Computed values

According to r2SCAN+rVV10, P42/mnm MgSb2O6(001) on Fd-3m Si(111) has an ideal work of separation of 3.55 J m-2, a minimum interfacial distance of 1.67 Å and an interface dipole (ID) of 0.289 eV.
At the r2SCAN+rVV10 level, monoclinic Nb2O5(100) covered by MgCu2-type ZrW2(111) (remark: this method failed a lab check: work of separation) shows an ideal work of separation of 3.86 J m-2.
According to r2SCAN+rVV10, cubic SrTiO3(110) covered by orthorhombic Bi2SiO5(110) has an ideal work of separation of 1.16 J m-2, a minimum interfacial distance of 2.10 Å and an interface dipole (ID) of -1.08 eV.
According to r2SCAN+rVV10, zircon-type HfSiO4(100) covered by tetragonal LaCuOS(001) has an ideal work of separation of 0.76 J m-2, a minimum interfacial distance of 1.98 Å and an interface dipole (ID) of 0.17 eV.
At the r2SCAN+rVV10 level, tetragonal MnGa(001) covered by cubic Ba3SnO(100) shows an ideal work of separation of 1.72 J m-2, a minimum interfacial distance of 3.59 Å and a Φ(Ba3SnO) − Φ(MnGa) of -2.18 eV.
At the r2SCAN+rVV10 level, hexagonal LaCu2(0001) covered by face-centered cubic Au(111) shows an ideal work of separation of 2.57 J m-2, a minimum interfacial distance of 2.55 Å and a Φ(Au) − Φ(LaCu2) of 0.912 eV.
At the r2SCAN+rVV10 level, Fm-3m BaO(100) on Cmcm MgTi2O5(001) shows an ideal work of separation of 1.21 J m-2, a minimum interfacial distance of 1.84 Å and an interface dipole (ID) of -2.83 eV.
According to r2SCAN+rVV10, monoclinic Ga4GeO8(201) covered by trigonal MgO2H2(0001), coincidence cell 2 has an ideal work of separation of 0.434 J m-2, a minimum interfacial distance of 1.71 Å and an interface dipole (ID) of -2.26 eV.